Crystal; Space group; Case; Theory; (101) surface energy (lowest-energy termination) [J/m^2]; Work function of the most stable (101) termination [eV]
ZrNi4P2; P42/mnm; face: (1 0 1); DFT-r2SCAN; 1.97; 4.61